## tetragonal ordered Si₀.₇₅Ge₀.₂₅O₂ (space group P4̄)
PET-OMAD-S (machine-learned potential) results
unit cell volume (12 atoms): 183.4 Å³

## cubic La₄Sb₃P (space group Pm3̄m)
PET-OMAD-S (machine-learned potential) results
unit cell volume: 258.5 Å³
number of formula units Z: 1
volume per atom: 32.32 Å³

## Ag2SnSTe2 (space group P3m1)
HSE results
unit cell volume: 146.0 Å³
number of formula units Z: 1
volume per atom: 24.34 Å³

## orthorhombic ZrSiO₄ (space group Pmn2₁)
GGA-PBEsol results
unit cell volume (Z = 2): 123.1 Å³

## orthorhombic Co₅Ga (space group Cmmm)
GGA-PBEsol results
unit cell volume: 129.5 Å³
number of formula units Z: 2

## rhombohedral Ti₃Rh₄Zn (space group R3̄m)
r²SCAN results
unit cell volume (hexagonal axes, Z = 3): 344.6 Å³
volume per atom: 14.36 Å³

## rhombohedral HgZn₃Se₂Te₂ (space group R3m)
PBEsol+D3 results
unit cell volume (hexagonal axes): 636.0 Å³
number of atoms in the cell: 24

## rhombohedral Rb₇N₁₂Se (space group R3̄)
r²SCAN results
unit cell volume (hexagonal axes, 60 atoms): 1307 Å³